Calculated properties

TlCdMoF7 (thallium cadmium molybdenum fluoride) (Cmcm, #63) by HSE06 => theoretical E_gap 3.74 eV
ZrTa3Ge2 (zirconium tantalum germanide) (Fmm2, #42) by r2SCAN+SOC => theoretical E_gap 0.00 eV
BaCo3N2 (barium cobalt nitride) (P-3m1, #164) by PBEsol => theoretical E_gap 0.00 eV
Mg-Au-Al compound Mg3Au2Al (Immm, #71) by r2SCAN => theoretical E_gap 0.00 eV
YInW2O8 (yttrium indium tungsten oxide) (P-3m1, #164) by GW (G0W0@r2SCAN) => theoretical E_gap 6.90 eV
TiGeO3 (R-3, #148) by r2SCAN+U+rVV10 => theoretical E_gap 1.27 eV
NbSeI3 (C2/c, #15) by HSE06 => theoretical E_gap 1.50 eV
Ta-Ir compound Ta2Ir (I4/mmm, #139), +2% uniaxial strain along [001] by HSE06 => theoretical E_gap 0.00 eV
La2ScInO6 (R-3) by HSE06 => theoretical E_gap 6.01 eV
Dy-Yb-Hf compound DyYbHf (P-3, #147) by r2SCAN (remark: 4f levels left out) => theoretical E_gap 0.00 eV
C40 MoSi2 by BLYP (remark: doubtful: the gap is so narrow that the bands may be crossed or inverted) => theoretical E_gap 0.07 eV
LaSi2P6 (Cmc21, #36) by HSE06 => theoretical E_gap 1.45 eV
URh2Ge2 (P4/nmm) by HSE03 (remark: not the ground state) => theoretical E_gap 0.00 eV [measured: URh2Ge2 (phase not stated): band gap 0 eV (a metal, no gap)]
Sc2HBr3 (C2/m, #12) by HSE06 => theoretical E_gap 0.00 eV
Hg7S2Te5 (R3m, #160), at 1.5 GPa by r2SCAN => theoretical E_gap 0.00 eV
KAsBr4 (C2/c) by HSE06 => theoretical E_gap 3.55 eV
Cd2SbI (I-42d, #122) by DD-RSH-CAM => theoretical E_gap 1.62 eV
Sn2Zn2PAs3 (C2, #5) by r2SCAN+D3(BJ) => theoretical E_gap 0.61 eV
Y-Co-Al-Ga compound Y2Co4AlGa3 (Amm2, #38) by optB86b-vdW => theoretical E_gap 0.00 eV
C14H14ClNO2S (P-1, #2) by r2SCAN+rVV10 => theoretical E_gap 3.49 eV
RbSiH2 (C2, #5) by DD-r2SCANH => theoretical E_gap 4.06 eV
CoInSn2Te (cobalt indium tin telluride) (P4/mmm, #123) by HSE06 => theoretical E_gap 0.00 eV
CsSrCrF6 (cesium strontium chromium fluoride) (Imma, #74) by r2SCAN+U => theoretical E_gap 3.45 eV
Tl2BaUCl8 (thallium barium uranium chloride) (Pmmm, #47) by HSE06 => theoretical E_gap 2.57 eV